| Compound | System | Theory | Remark | Result |
|---|---|---|---|---|
| N in place of Si at the interface of NiSi(212) on Si(001) | 1.69×10¹⁴ per cm² | DFT (r2SCAN) | another sort of site lies lower; the contact is strongly strained; an idealized interface; this method failed its lab check | E(interstitial in Si interior) − E(main interface site) 1.29 eV; total energy with the impurity replacing Si in the interior of Si minus that with it at the main interface site 1.34 eV; E(Si site, 7th Si atomic layer) − E(main interface site) 1.35 eV; site energy when replacing a host atom in the third silicon atomic layer, with the main interface site taken as zero 0.15 eV; ΔE (substituting for Si in Si atomic layer 2, relative to the main interface site) 0.00 eV; energy of the interstitial configuration at the interface, measured from the primary interface site -0.93 eV |
| N_Ge at the GaAs/Ge(110) heterointerface | 1.46×10¹⁴/cm² | DFT (r2SCAN) | - | total energy with the impurity replacing Ge in the interior of Ge minus that with it at the main interface site 0.32 eV; energy on the substitutional site in the fourth atomic layer of Ge relative to the main interface site 0.32 eV; ΔE (substituting for Ge in Ge atomic layer 2, relative to the main interface site) 0.29 eV; energy difference ΔE for Ge-site substitution in the first Ge atomic layer, measured from the main interface site 0.00 eV; energy of the interstitial configuration at the interface, measured from the primary interface site 0.03 eV |
| B in place of Ge at the interface of NiGe(212) on Ge(001) | 1.55×10¹⁴ per cm² | DFT (r2SCAN) | the contact is strongly strained; an idealized interface; this method failed its lab check | total energy with the impurity replacing Ge in the interior of Ge minus that with it at the main interface site 0.36 eV; E(Ge site, 7th Ge atomic layer) − E(main interface site) 0.28 eV; site energy when replacing a host atom in the third germanium atomic layer, with the main interface site taken as zero 0.10 eV; ΔE (substituting for Ge in Ge atomic layer 2, relative to the main interface site) 0.09 eV; energy difference ΔE for Ge-site substitution in the first Ge atomic layer, measured from the main interface site 0.31 eV; relative energy (Ge site in the 2nd atomic layer of NiGe vs. main interface site) 0.00 eV |
| S in place of Si at the interface of PtSi(110) on Si(111) | 1.3×10¹⁴ per cm² | DFT (r2SCAN) | another sort of site lies lower; an idealized interface; this method failed its lab check | E(interstitial in Si interior) − E(main interface site) 2.20 eV; total energy with the impurity replacing Si in the interior of Si minus that with it at the main interface site 2.13 eV; relative energy ΔE (Si site, Si atomic layer 6, main interface site = 0) 2.09 eV; site energy when replacing a host atom in the third silicon atomic layer, with the main interface site taken as zero 1.92 eV; ΔE (substituting for Si in Si atomic layer 2, relative to the main interface site) 0.77 eV; energy difference ΔE for Si-site substitution in the first Si atomic layer, measured from the main interface site 0.90 eV |